{"compound": "CdZn2O3", "space_group": "P3m1", "method": "GGA-PBEsol", "unit cell volume (6 atoms) [Å³]": 78.94, "volume per atom [Å³]": 13.16}
{"compound": "GaSb (gallium antimonide)", "space_group": "C2/m", "method": "r²SCAN", "unit cell volume (Z = 4) [Å³]": 232.6}